DFT results

formula; symmetry; method; isochoric heat capacity (50 K) [J/(mol K)]; isochoric heat capacity (100 K) [J/(mol K)]; isochoric heat capacity (200 K) [J/(mol K)]; isochoric heat capacity (298 K) [J/(mol K)]; isochoric heat capacity (600 K) [J/(mol K)]; isochoric heat capacity (1000 K) [J/(mol K)]
LuMoO4Cl; P-1; r²SCAN; 33.6; 75.6; 117.6; 137.2; 161.0; 169.4
Ag2GaBSe4; #82; r²SCAN; 72.8; 126.4; 166.4; 181.6; 194.4; 197.6
C5H4CoNO3P; P21/c; r2SCAN+rVV10; 34; 70; 125; 168; 258; 310
PrPS; #62; r²SCAN; 15.9; 39.9; 61.2; 68.1; 72.9; 74.1
BiSc6O12; #148; r²SCAN; 44; 141; 296; 374; 445; 464
La2YScSe6; P21/c; r2SCAN+rVV10; 99; 181; 228; 239; 247; 249
K2Co3V2O8(OH)2; C2/m; r2SCAN+U; 55; 154; 277; 340; 418; 445
L12 ScRh3; -; r²SCAN; 26.0; 64.4; 88.4; 94.4; 98.4; 99.2
BaLaCuTe2Se; #63; r2SCAN+rVV10; 79.8; 123.6; 142.2; 146.4; 148.8; 149.4
BaTi2O5; Pnma; r²SCAN; 24.8; 64.8; 122.4; 152.0; 184.0; 193.6
D022 NbNi3; -; r²SCAN; 16.0; 55.2; 84.8; 92.8; 98.0; 99.2
Cu2CdSiS4; #121; r²SCAN; 52.8; 102.4; 156.0; 176.0; 192.8; 196.8
TbNiIn; #189; r²SCAN; 33.9; 59.1; 70.2; 72.6; 74.4; 74.7
BaAgScTe3; #63; r2SCAN+rVV10; 79.8; 123.0; 142.2; 146.4; 148.8; 149.4
InSbTe3; #11; r2SCAN+rVV10; 72.5; 106.5; 119.5; 122.5; 124.0; 124.5
InAlTe3; #9; r2SCAN+rVV10; 58.0; 89.5; 112.0; 118.5; 123.0; 124.0
Zn2(O2)F4; C2/m; r2SCAN+rVV10; 52.0; 96.8; 149.6; 169.6; 188.0; 194.4
ordered Sr0.8Ca0.2Te; #139; r2SCAN+rVV10; 26.0; 41.2; 47.4; 48.8; 49.6; 49.8
PbFeO(BO3); #62; r2SCAN+U; 25.2; 55.3; 97.3; 121.8; 154.0; 165.9
Sm3AgSiS7; #173; r²SCAN; 76; 163; 241; 269; 290; 296
Bi2GeSe4; R3m; r2SCAN+rVV10; 87.5; 140.7; 164.5; 170.1; 173.6; 174.3
Sr4Zr3TiO12; #2; r²SCAN; 80; 196; 340; 408; 472; 488
ilmenite-type magnesium metagermanate (MgGeO3); #148; r²SCAN; 4.5; 23.0; 63.0; 87.5; 113.0; 120.5
A-type promethium oxide (Pm2O3); -; r²SCAN; 21.5; 50.5; 87.0; 104.0; 118.5; 122.5
MgFeInO4; #74; r2SCAN+U; 13.3; 45.5; 104.3; 134.4; 162.4; 170.1
CsGdMo2O8; #13; r²SCAN; 65; 125; 192; 229; 274; 289
LaMgPd; #189; r²SCAN; 35.4; 56.7; 69.0; 72.0; 74.1; 74.7
Gd2W4O15; #14; r²SCAN; 101; 208; 328; 391; 475; 504
Sr5Si2P6; #55; r2SCAN+rVV10; 77; 177; 266; 295; 316; 321
SrMg2BiSb; #156; r2SCAN+rVV10; 50.0; 88.5; 113.0; 119.0; 123.5; 124.0
Rb2PtC2; #164; r²SCAN; 52.5; 74.0; 94.0; 103.5; 114.5; 119.5
SiH2; #11; r2SCAN+rVV10; 9.0; 15.6; 28.2; 38.1; 53.7; 63.0